a tetragonal Ti2HoLaO5S2(100) slab (space group I4mm) was studied in r2SCAN meta-GGA, where its surface energy equals 1.0 J/m².
orthorhombic Fe2CrP3 (space group Pnma) was studied in r2SCAN meta-GGA, where its bulk modulus equals 132 GPa.
Within r2SCAN+rVV10, monoclinic SbTeI (space group C2/m) is found to have a calculated least direct gap of 1.31 eV.
A disordered solid solution of MnGa0.25Ir0.75 (space group P4/mmm) was studied in r2SCAN meta-GGA, where its mixing energy equals -46.1 meV/atom, its interaction parameter equals -0.492 eV per shared site, its net spin moment equals 0.00 μB/atom, its density equals 12.98 g/cm³ and its volume above Vegard's law equals 1.1 %.